Formula  Symmetry  Theory  Result
C18H6Br2N2O2  P21/c  r²SCAN+rVV10  magnitude of the N quadrupole coupling constant 4.97 MHz; highest N NQR frequency 4.21 MHz; EFG Vzz (Br) 73.7 ×10²¹ V/m²; Br-site field-gradient asymmetry parameter 0.13; magnitude of the Br quadrupole coupling constant 550 MHz; highest Br NQR frequency 276 MHz
SbBO₃  Cc  r2SCAN meta-GGA  NLO coefficient d_powder 4.54 pm/V; max. d_SHG (all polarizations parallel) 6.41 pm/V; Miller's rule coefficient Δ 0.264 pm/V
MoHgBa₂O₆  Fm3̄m  HSE06 hybrid DFT  enthalpy of formation -2.12 eV per atom
HfAuIn  P4/nmm  rSCAN  density of states within about 0.2 eV of the Fermi energy 0.332 states/eV per atom
Sn₂BeMgP₄  I4̄  r2SCAN meta-GGA  rms displacement of P along c at 298 K 0.089 Å; u_rms of P perpendicular to c at 298 K 0.090 Å
Sr2RhP  R3m  r²SCAN+rVV10  interband imaginary permittivity ε″ at 3 eV 5.0; interband imaginary permittivity ε″ at 5 eV 3.7
FeBa₂Cl₆  P2₁/c  r²SCAN+U+rVV10  average partial charge on barium by Bader partitioning 1.62 e; average partial charge on iron by Bader partitioning 1.35 e; average partial charge on chlorine by Bader partitioning -0.77 e
CdK₂Te₂  Ibam  r²SCAN+rVV10  cell volume per atom 37.4 A^3/atom